Simulation summary

Calculations on Ta3W2Ru intermetallic in P4/mmm, tetragonal with DFT-PBEsol yield a unit cell volume (Z = 1) of 97.21 Å³ and a volume per atom of 16.20 Å³.